## trigonal Rb3InV2O8 (P-3m1, no. 164)
DFT (r2SCAN) results
mean electron mass: 6.90 m_e